DFT results

compound, space group, theory, remark, total spin moment [μB per formula unit]
Zn2Ge2AsP3, C2, r2SCAN, -, 0.00
Rb2CuTaTe4, Fddd, r2SCAN, -, 0.00
LuNbO4, "P2/c, #13", r2SCAN, -, 0.00
La3AgIn2S8, "I-42d, #122", r2SCAN, -, 0.00
BaCuMnSe3, "P2_1/m, #11", r2SCAN, -, 4.00
C12H8CuN2O4, "C2/c, #15", r2SCAN+rVV10, -, 0.00
Co4Pd, "R-3m, #166", HSEsol, "doubtful: the cells may be in different spin or electronic states, so their differences needn't come from the stated change", 8.27
BaAu5, "P6/mmm, #191", r2SCAN, -, 0.00
Mn4FePtPd4, "P4mm, #99", HISS, not the ground state, 22.61
Y2MgMnO6, P21/c, r2SCAN+U, -, 3.0
Ba2Ca2Sb2O, "I4/mmm, #139", HSE06, -, 0.00
VSb2F8, "C2/c, #15", r2SCAN+U, -, 3.00